First-principles data

ZnNaHP$_2$O$_7$ [P-1, #2] by r²SCAN -> static dielectric constant 8.0